TiTaSe in P4/nmm, no. 129 by HSE06+D3(BJ) -> volume of the unit cell 101.4 Å³, number of formula units Z 2, volume per atom 16.89 Å³
Sr6Bi3O in Fmm2, no. 42 by DFT (r2SCAN) -> unit-cell volume (Z = 8) 2742 Å³
PdPt7In4 in P-1, no. 2 by SevenNet-0 (machine-learned potential) -> unit cell volume (12 atoms) 206.9 Å³
WC-type ZrSe in P-6m2 by GFN1-xTB (tight binding) -> unit cell volume 44.25 Å³, number of formula units Z 1
Ti4PtZn in P4/mmm, no. 123 by SevenNet-l3i5 (machine-learned potential) -> volume of the unit cell 97.88 Å³, number of formula units Z 1, volume per atom 16.31 Å³
BaGaH5 in P63mc by DFT (r2SCAN) -> unit-cell volume 193.8 Å³, number of atoms in the cell 14
TmCrGe in Amm2, no. 38 by DFT (r2SCAN) -> unit cell volume (30 atoms) 584.4 Å³
TiMg in P4/mmm by DFT-PBEsol -> cell volume (Z = 1) 37.53 Å³
Al15AsO24 in R3 by DFT (r2SCAN) -> conventional cell volume (hexagonal axes) 1048 Å³, number of atoms in the cell 120
Ba5Co5O14 in P-3m1, no. 164 by DFT (r2SCAN) -> unit-cell volume 326.6 Å³, number of formula units Z 1
CuMn5Cl12 in C2/m, no. 12 by r2SCAN+U+rVV10 -> unit cell volume (36 atoms) 808.9 Å³
Ti4Au4Al3In in Imm2, no. 44 by SG4 -> volume of the conventional unit cell 395.1 Å³, number of formula units Z 2
TaCoAl5 in P4/mmm, no. 123 by EAM (force field) (remark: doubtful: it relaxed to a cell whose proportions differ from the given one's by over 8%) -> volume of the unit cell (7 atoms) 118.0 Å³
ZnSnN2 in R3m by PBE+D3 -> volume of the unit cell (hexagonal axes) 169.2 Å³, number of atoms in the cell 12
Cu3As2O8 in P-1 by DFT-PBEsol (remark: not the ground state) -> volume of the conventional unit cell (13 atoms) 154.3 Å³, volume per atom 11.87 Å³
SnPbO2 in Cm, no. 8 by rVV10 -> cell volume (16 atoms) 306.3 Å³
Ni3Sn2Sb2 in Cm, no. 8 by DFT (LDA) -> unit-cell volume 243.1 Å³, number of atoms in the cell 14
Ti2PdGe2 in P4/mbm, no. 127 by DFT (r2SCAN) -> unit-cell volume (Z = 2) 157.1 Å³
Cd3SeTe2 in P3m1, no. 156 by PET-OMAD-S (machine-learned potential) -> cell volume V 192.9 Å³, number of atoms in the cell 6
Hf3RhB4 in Pmmm, no. 47 by DFT (r2SCAN) -> unit cell volume (Z = 1) 93.68 Å³
Co2InSe4 in Pmn21, no. 31 by DFT (r2SCAN) -> cell volume (14 atoms) 342.9 Å³
wurtzite BP by PET-OMAD-S (machine-learned potential) -> cell volume 46.23 Å³, number of atoms in the cell 4, volume per atom 11.56 Å³
Sc2Mg7Sn in P4/mmm, no. 123 by DFT (r2SCAN) -> volume of the unit cell 453.6 Å³, number of atoms in the cell 20
Ca3LaV4O12 in Pm, no. 6 by r2SCAN+U -> conventional cell volume (20 atoms) 222.0 Å³